Simulation summary

| formula | symmetry | system | theory | ΔV/V_0 [%] |
|---|---|---|---|---|
| LiO (lithium peroxide) | P4_2/mnm | at 3 GPa | r2SCAN | -5.524 |